Computed values

Task: estimate the r2SCAN with HSE06 band edges result for Cr on Mg's site in MgSeO4 (Cmcm) (in equilibrium with the phases into which the crystal would decompose) (remark: further charges may be stable).
Answer: energy of defect formation with the Fermi level at the gap centre 1.44 eV

Q: What does r2SCAN with HSE06 band edges give for a Sr-site vacancy in Sr2Sn intermetallic (Pnma) (site 4c at 0.02 0.25 0.18, in the growth that favours it most)?
A: The energy of defect formation with the Fermi level at the gap centre is 1.38 eV.